First-principles data

crystal & symmetry & theory & optical absorption coefficient for vertical transitions at a wavelength of 589 nm [per μm] & theoretical maximum power conversion efficiency of a 0.5 μm thick solar cell from direct absorption [%] \\
\hline
Rb$_2$LiInH$_6$ & Fm-3m, cubic & r²SCAN shifted to the HSE06 gap & 0.00 & 0.2 \\
ZrNiPb & F-43m & r²SCAN shifted to the HSE06 gap with spin–orbit coupling & 46 & 6.9 \\
MgB$_{12}$ & Fm-3m, cubic & r²SCAN shifted to the HSE06 gap & 5.1 & 11.0 \\
LiAg3TiSe4 & P-43m & r²SCAN+rVV10 shifted to the HSE06 gap & 0.00 & 9.7 \\